Crystal	Symmetry	Functional	Result
orthorhombic SrCe₂O₄	Pnma	r2SCAN	unit cell volume (28 atoms) 452.5 Å³
orthorhombic silicon carbide	Pnnm	PBEsol	volume of the conventional unit cell 86.47 Å³; number of atoms in the cell 8